{"formula": "Hf₄CoP", "sg": "P321", "xc": "DFT (r2SCAN)", "total spin moment [μB/formula unit]": 0.00}
{"formula": "Rb2KYF6", "sg": "R3", "xc": "DFT (r2SCAN)", "net moment [μB per formula unit]": 0.00}
{"formula": "MgAgBi", "sg": "F-43m", "xc": "r²SCAN+rVV10", "total magnetic moment [μB per formula unit]": 0.00}
{"formula": "RbNbOCl₄", "sg": "C2", "xc": "HSE06+D3", "magnetic moment per formula unit [μB]": 0.00}
{"formula": "La₂Hg₅Sn₃", "sg": "Cmmm", "xc": "DFT (r2SCAN)", "total spin moment [μB/formula unit]": 0.00}
{"formula": "Mn₃FeRh₂", "sg": "P4/mmm", "xc": "DFT (LDA)", "remark": "another spin order may be lower", "total magnetic moment per formula unit [μB]": 12.78}
{"formula": "RhGe", "sg": "Pm-3m", "xc": "DFT (r2SCAN)", "net magnetic moment [μB/formula unit]": 0.4}
{"formula": "Na₂Pb₂S₃", "sg": "R-3m", "xc": "r²SCAN+rVV10", "total spin moment [μB per formula unit]": 0.00}